Calculations on hexagonal cadmium selenide with DFT-PBE yield a unit cell volume of 119.7 Å³ and a number of formula units Z of 2.
With hybrid DFT (HSE06), we obtain for W4TiTa3 (P4/mmm) a unit cell volume of 132.3 Å³ and a number of formula units Z of 1.
Calculations on MgCd2Zn3S3Se3 (P31m) with DFT-PBE yield a unit cell volume of 290.9 Å³, a number of atoms in the cell of 12 and a volume per atom of 24.24 Å³.
With DFT (r2SCAN), we obtain for Ti2TaN2 (P-1) a unit cell volume of 344.1 Å³, a number of formula units Z of 6 and a volume per atom of 11.47 Å³.
With PET-OMat-S (machine-learned potential), we obtain for PdHfSb (P-62m) a unit cell volume of 178.0 Å³ and a number of atoms in the cell of 9.
Calculations on CuGaSn (P4/nmm) with DFT (r2SCAN) yield a unit cell volume (Z = 2) of 114.1 Å³ and a volume per atom of 19.02 Å³.
With DFT-PBEsol, we obtain for PdCo2Ti3Ge3 (Amm2) a unit cell volume of 250.9 Å³ and a number of formula units Z of 2.
Calculations on CuWTi (P4/nmm) with DFT (r2SCAN) yield a unit cell volume (Z = 2) of 87.48 Å³.
With DFT-PBEsol, we obtain for PdIrSi2 (Pmc21) a unit cell volume of 114.6 Å³ and a number of formula units Z of 2.
With hybrid DFT (HSE06), we obtain for WBiLuO6 (C2/m) a unit cell volume (36 atoms) of 479.5 Å³ and a volume per atom of 13.32 Å³.
With r2SCAN+rVV10, we obtain for Th5Ge3 (P63/mcm) a unit cell volume of 439.2 Å³, a number of formula units Z of 2 and a volume per atom of 27.45 Å³.
With DFT (r2SCAN), we obtain for BiBaPO6 (P312) a unit cell volume (Z = 1) of 131.7 Å³.